Q: What does r2SCAN+rVV10 give for ordered Cs₀.₅Li₀.₅NpSe₂ (space group Cmcm, No. 63)?
A: The magnetic moment is 0.00 μB/atom.

Q: What does r²SCAN give for YTi₂Ga₂ (space group I4/mmm, No. 139)?
A: The reflectivity (450 nm) is 45 %, the reflectivity (550 nm) is 46 %, the reflectivity (633 nm) is 46 % and the reflectivity (650 nm) is 47 %.

Q: What does r2SCAN+SOC give for a neutral Ir-site vacancy (site 2 of 2) in ordered Mg₁.₅Zn₀.₅IrSi (space group P3m1, No. 156) (32 atoms per supercell) (remark: doubtful)?
A: The N(E) within ~0.4 eV of E_F is 0.174 states/eV per atom.

Q: What does r²SCAN give for Ti8S3 (space group C2/m)?
A: The intraband plasma frequency is 1.83 eV, the v_F,rms is 1.64 ×10⁵ m/s, the ρλ is 25.7 ×10⁻¹⁶ Ω m², the smallest principal plasma frequency is 1.00 eV, the largest intraband plasma frequency is 2.78 eV and the figure of merit ρλ along the optimal transport axis is 11.7 ×10⁻¹⁶ Ω m².

Task: estimate the r2SCAN+rVV10 result for In₄SnSe₈ (space group R3m, No. 160).
Answer: E above hull 12 meV/atom, cohesive energy E_c 3.35 eV per atom, ρ_calc 5.75 g/cm³ and ΔH_f (incl. SOC) -0.607 eV per atom

Q: What does r²SCAN give for Ti₂FePdSb₂ (space group I-42d, No. 122)?
A: The mean atomic volume is 18.3 Å³/atom.

Q: What does r2SCAN+rVV10 give for zirconium trisulfide (ZrS₃) (space group P2₁/m, No. 11)?
A: The energy cost of exfoliation per unit area (ΔE_exf) is 20.1 meV/Å^2, the exfoliation energy E_exf is 47 meV/atom, the monolayer ionization potential is 6.31 eV and the electron affinity E_EA of the free-standing monolayer is 4.82 eV.

Q: What does r²SCAN give for ordered SrAg₃Ga₀.₅Al₀.₅ (space group C2/m, No. 12)?
A: The reflectivity (450 nm) is 66 %, the reflectivity (550 nm) is 68 %, the reflectivity (633 nm) is 68 % and the reflectivity (650 nm) is 68 %.

Task: estimate the r2SCAN+U result for LiMn₂F₇ (space group C2/c, No. 15).
Answer: ρ_calc 3.63 g/cm³ and energy relative to competing phases 13 meV/atom

Q: What does vdW-DF2 give for Ti₆NiAs₂ (space group P-62m, No. 189)?
A: The N(E) within ~0.2 eV of E_F is 0.834 states/eV per atom.

Q: What does r2SCAN+SOC give for holes in AgCuGa2O4 (space group P-6m2) (remark: The undoped crystal's own electrons and holes change the coefficient by 10 μV/K or more up to 10¹⁹ per cm³ at 600 K and up to 10²⁰ at 900 K, and the second set's often at heavier doping and lower temperature too. Those values, of which some even have their sign reversed, hang on the gap, and on giving electrons and holes the same relaxation time. r2SCAN usually makes a gap too narrow. HSE06 gives these bands a gap of 1.64 eV)?
A: The thermoelectric power (TEP) at 600 K with doping of 1e+18 per cubic centimetre is 16 uV/K, the thermoelectric power (TEP) at 600 K with doping of 1e+19 per cubic centimetre is 596 uV/K, the thermoelectric power (TEP) at 600 K with doping of 1e+20 per cubic centimetre is 428 uV/K and the thermoelectric power (TEP) at 600 K with doping of 1e+21 per cubic centimetre is 224 uV/K.

Task: estimate the r2SCAN+SOC result for FrSb₂S₄ (space group P-1, No. 2).
Answer: E_g (r2SCAN+SOC) 1.48 eV